Mn1 O8 Pd2 Zn2 (space group No. 12), at T = 600 K
functional: DFT (r2SCAN)
κL ∥ a (within one 100 nm grain): 2.1 W/(m K)
lattice thermal conductivity along the b axis within a single 100 nm grain: 4.9 W/(m K)
κL ∥ c (within one 100 nm grain): 4.4 W/(m K)

Ge1 Ni5 S2 (space group No. 139)
functional: r2SCAN+rVV10
logarithmic derivative of the magnetic moment with respect to volume: 1.80
bulk modulus of elasticity: 58.7 GPa

Cd2ZnSe3 (space group Imm2)
functional: DFT (PBEsol)
cell volume per atom: 26 Å3/atom

B3 Cr1 O9 Sr3 (space group No. 148)
functional: r2SCAN+U
hole mass parallel to the c-axis: 3.7 m₀

Co2 Si2 Ti3 Zr1 (space group No. 6)
functional: DFT (PBEsol)
reflectance at 589 nm: 57.30 %
refractive index at a wavelength of 589 nm: 3.418
extinction coefficient κ (λ = 589 nm): 3.536
refractive index at a wavelength of 193 nm: 1.588
extinction coefficient κ (λ = 193 nm): 2.067

Li4BaBi2 (space group R-3m), (10-11) surface, 12.4 Å film
functional: DFT (LDA)
E_vac − E_CBM: 2.6 eV

Cd1 H6 Ir1 Tl1 (space group No. 149)
functional: r2SCAN shifted to the HSE06 gap
calculated E_onset − Eg: 1.42 eV
direct-transition absorption onset at α = 10 × 10⁴ cm⁻¹: 4.22 eV
direct absorption coefficient at 589 nm: 0.00 per μm
maximum theoretical PV efficiency for a 0.5-micrometer-thick absorber (direct absorption only): 1.0 %

baria (BaO) (space group No. 216)
functional: DFT (PBEsol)
calculated smallest direct gap: 3.565 eV
expt.: BaO (NaCl type, Fm-3m): smallest direct gap 3.98 eV (single crystal, 2 K, direct gap at X point)

Sc1 Si2 Zr1 (space group No. 38)
functional: DFT (r2SCAN)
Sc 3d partial density of states at the Fermi level per eV per Sc atom: 0.56
Zr 4d partial density of states at the Fermi level per eV per Zr atom: 0.69
Si 3p partial density of states at the Fermi level per eV per Si atom: 0.077

Pa1 S1 Se2 (space group No. 11)
functional: r2SCAN+rVV10
E_form: -1.4 eV/atom

Ag2 In1 Mg1 Zn1 (space group No. 156)
functional: DFT (r2SCAN)
g(EF): 0.25 per eV per atom

Zn3W electrode on ZrO2
functional: DFT (r2SCAN)
remark: a learned potential made the glass
work function of the separated electrode: 4.116 eV
unrelaxed interfacial separation energy per unit area: 1.017 J/m²

Bi4 O11 Ta2 (space group No. 2)
functional: r2SCAN with the gap of HSE06, with independent particles
largest principal refractive index in the long-wavelength limit: 2.31
Wemple–DiDomenico oscillator energy: 7.4 eV

wurtzite aluminium nitride (space group No. 186), pair made of a carbon-for-nitrogen substitution and a nitrogen vacancy
functional: PBE0
triple donor level (3+/2+) above Ev: 0.50 eV
double donor level (2+/+) above Ev: 1.80 eV
donor level (+/0) above Ev: 1.87 eV
acceptor ionization energy (0/−): 5.06 eV
double acceptor level (−/2−) above Ev: 5.57 eV

Ca4Al6WO16 (space group I-43m)
functional: DFT (PBEsol)
elastic stiffness coefficient c33: 108 GPa
elastic stiffness coefficient c44: 51.9 GPa
elastic stiffness coefficient c66: 51.9 GPa

Ag1 Ca1 Mg1 Sn2 (space group No. 119)
functional: DFT (r2SCAN)
principal component of the electric field gradient at the calcium site: 0.73 ×10²¹ V/m²
η of the EFG at Ca: 0.00
absolute value of the nuclear quadrupole coupling constant of calcium: 0.719 MHz
highest zero-field quadrupole resonance frequency of the Ca nuclei: 0.154 MHz
principal component of the electric field gradient at the magnesium site: -0.75 ×10²¹ V/m²
η of the EFG at Mg: 0.00